Q: What does DFT (r2SCAN) give for Ni2YSrSi4 in Amm2, #38?
A: The real part of the dielectric function at 633 nm is 2.9 and the imaginary part of the dielectric constant at a wavelength of 633 nm is 13.

Q: What does DFT (r2SCAN) give for AgIn2Ga9 in P4/mmm?
A: The real part of the dielectric function at 633 nm is -44 and the imaginary part of the dielectric constant at a wavelength of 633 nm is 23.

Task: estimate the DFT (r2SCAN) result for BiGa2Y5 in I4/mcm, #140.
Answer: real part of the dielectric function at 633 nm -0.35 and imaginary part of the dielectric constant at a wavelength of 633 nm 15

Task: estimate the DFT (r2SCAN) result for Al3Ru2MnTi3 in P-62m, #189.
Answer: real part of the dielectric function at 633 nm 17 and imaginary part of the dielectric constant at a wavelength of 633 nm 30

Q: What does DFT (r2SCAN) give for Zr2Se3 in C2/c?
A: The real part of the dielectric function at 633 nm is 1.1 and the imaginary part of the dielectric constant at a wavelength of 633 nm is 3.9.

Task: estimate the r2SCAN+rVV10 result for La4SiAs2S in P2/m, #10.
Answer: real part of the dielectric function at 633 nm 5.2 and imaginary part of the dielectric constant at a wavelength of 633 nm 8.0

Q: What does DFT (r2SCAN) give for InZr3N in C2/m, #12?
A: The real part of the dielectric function at 633 nm is 3.7 and the imaginary part of the dielectric constant at a wavelength of 633 nm is 21.

Q: What does DFT (r2SCAN) give for Al2Pd7Zr in I4/mmm, #139?
A: The real part of the dielectric function at 633 nm is 4.2 and the imaginary part of the dielectric constant at a wavelength of 633 nm is 32.

Q: What does DFT (r2SCAN) give for Ga2Ni6Tb3 in Im-3m, #229?
A: The real part of the dielectric function at 633 nm is -15 and the imaginary part of the dielectric constant at a wavelength of 633 nm is 27.

Q: What does DFT (r2SCAN) give for MgZr3Ir4 in R-3m?
A: The real part of the dielectric function at 633 nm is 1.1 and the imaginary part of the dielectric constant at a wavelength of 633 nm is 14.

Q: What does DFT (r2SCAN) give for Ir2MgSrSi in P4/nmm, #129?
A: The real part of the dielectric function at 633 nm is 5.1 and the imaginary part of the dielectric constant at a wavelength of 633 nm is 20.

Q: What does DFT (r2SCAN) give for Zn3Au6Sr2 in R-3c, #167?
A: The real part of the dielectric function at 633 nm is -7.0 and the imaginary part of the dielectric constant at a wavelength of 633 nm is 18.